Computed values

| Compound | Symmetry | Method | Remark | Total magnetic moment per formula unit [μB] |
|---|---|---|---|---|
| PbVS3 | Cmc21 | HSE03 | another spin order may be lower | 1.0 |
| La5Ge3 | P63/mcm | HSE06 | - | 1.4 |